{"formula": "RbIn(SO4)2", "sg": "C2/m", "xc": "r2SCAN", "unit cell volume (Z = 2) [Å³]": 368.9, "volume per atom [Å³]": 15.37}
{"formula": "AgAu3Zn5", "sg": "P63/mcm", "xc": "r2SCAN", "volume of the conventional unit cell (Z = 2) [Å³]": 281.9}